First-principles data

| compound | symmetry | case | theory | result | experiment |
|---|---|---|---|---|---|
| tellurium | P3$_1$21 | - | r2SCAN meta-GGA | unit cell dimension a 4.603 angstrom; lattice parameter c 5.913 angstrom; theoretical density 5.859 g/cm3; mean NN distance 2.834 angstrom; shortest interatomic contact 2.834 angstrom | a = 4.46, c = 5.95 Å (trigonal), density = 6.24 g/cm³ (hexagonal (trigonal symmetry), 298 K) |
| AgInSe2 | P42/m | - | HSE06 hybrid DFT | unit cell dimension a 6.679 angstrom; lattice parameter c 6.886 angstrom; theoretical density 4.115 g/cm3; mean NN distance 2.523 angstrom; shortest Ag nearest-neighbour distance 2.491 angstrom; distance from silver to the furthest atom in its first coordination sphere 2.491 angstrom | AgInSe2 (chalcopyrite, I-42d): density = 5.8 g/cm³ |
| Rh3Pt5 | I4/mmm | Zn substituting for Pt (next to 8 Pt and 4 Rh), 20% Zn | r2SCAN meta-GGA | unit cell dimension a 5.457 angstrom; lattice parameter c 7.740 angstrom; doped-site bond distance d$_{avg}$, averaged over the 12 nearest neighbours 2.731 angstrom; ΔV$_{atom}$/V$_{atom}$ -2.000 % | - |
| F$_6$SrVZn | P312 | - | HSE06 hybrid DFT | unit cell dimension a 5.415 angstrom; lattice parameter c 5.198 angstrom; theoretical density 3.999 g/cm3; mean NN distance 2.094 angstrom | - |
| In$_2$LaPdPt | P4/nmm | - | DFT (PBEsol) | unit cell dimension a 4.260 angstrom; lattice parameter c 12.13 angstrom; theoretical density 10.11 g/cm3; mean NN distance 2.795 angstrom | - |
| Ta2Ir5RuGe4 | I4/mmm | +0.8% biaxial strain in the (001) plane | r2SCAN meta-GGA | unit cell dimension a 4.143 angstrom; lattice parameter c 20.62 angstrom; theoretical density 16.08 g/cm3; mean NN distance 2.633 angstrom; shortest Ir nearest-neighbour distance 2.573 angstrom; distance from iridium to the furthest atom in its first coordination sphere 3.142 angstrom | - |
| magnesium selenate | I$\bar{4}$ | -0.75% (001) biaxial strain | r2SCAN meta-GGA | unit cell dimension a 5.327 angstrom; lattice parameter c 7.776 angstrom; theoretical density 2.518 g/cm3; mean NN distance 1.687 angstrom; shortest O nearest-neighbour distance 1.637 angstrom; distance from oxygen to the furthest atom in its first coordination sphere 1.637 angstrom | - |
| ordered Cd$_{0.375}$Zn$_{0.625}$S$_{0.5}$Se$_{0.5}$ | P3m1 | P substitutional on Se (site 1 of 4), substituted fraction x = 1/12 | r2SCAN meta-GGA | unit cell dimension a 3.998 angstrom; lattice parameter c 26.71 angstrom; doped-site bond distance d$_{avg}$, averaged over the 4 nearest neighbours 2.320 angstrom; ΔV$_{atom}$/V$_{atom}$ -0.583 % | - |
| Cs2NaSmCl6 | Fm-3m | - | DFT (PBEsol) | unit cell dimension a 10.75 angstrom; theoretical density 3.488 g/cm3; mean NN distance 2.892 angstrom | a = 10.834 Å (cubic elpasolite, 300 K) |
| ordered CuBS$_{1.5}$Se$_{0.5}$ | Pc | +3% uniaxial strain parallel to [100] | r2SCAN meta-GGA | unit cell dimension a 5.960 angstrom; b 7.104 angstrom; lattice parameter c 5.855 angstrom; theoretical density 4.498 g/cm3; mean NN distance 2.045 angstrom; shortest S nearest-neighbour distance 1.943 angstrom | - |
| La2Pd4ZnAl3 | C222 | Tl substituting for Al (4-fold site), 1 in 9 | r2SCAN meta-GGA | unit cell dimension a 6.092 angstrom; b 6.498 angstrom; lattice parameter c 10.09 angstrom; doped-site bond distance d$_{avg}$, averaged over the 4 nearest neighbours 2.777 angstrom; ΔV$_{atom}$/V$_{atom}$ 1.507 % | - |
| In2AlGaAs2Sb2 | Pm | - | r2SCAN meta-GGA | unit cell dimension a 6.115 angstrom; b 4.322 angstrom; lattice parameter c 8.672 angstrom; theoretical density 5.215 g/cm3; mean NN distance 2.578 angstrom; angle between the a and c axes of the conventional cell 90.00 degrees | - |
| Co$_2$Fe$_2$Mn$_3$ | R3m | - | r2SCAN meta-GGA | unit cell dimension a 2.425 angstrom; lattice parameter c 41.78 angstrom; theoretical density 9.235 g/cm3; mean NN distance 2.399 angstrom; shortest Fe nearest-neighbour distance 2.378 angstrom; distance from iron to the furthest atom in its first coordination sphere 2.480 angstrom | - |